Simulation summary

Sc5ZrIn3 (P63/mcm) was studied in DFT (r2SCAN), where its saturation magnetic polarisation J_s equals 0.089 T and its spin polarisation P(E_F) equals 73 %.

Within hybrid DFT (HSE06), Ba vacancy in Ba3ZnON2 (P4/mmm) (site 1a at 0 0 0) is found to have a (0/−) acceptor level above the valence band of 0.00 eV, a (0/−) acceptor level below the conduction band of 1.29 eV, a (−/2−) double acceptor level above the valence band of 0.01 eV and a (−/2−) double acceptor level below the conduction band of 1.28 eV.